{"formula": "Bi2SSeTe", "sg": "R3m", "case": "2D sheet, 3-layer", "xc": "PET-OMat-S+D3(BJ) (machine-learned potential)", "cleaving energy [J m⁻²]": 0.36}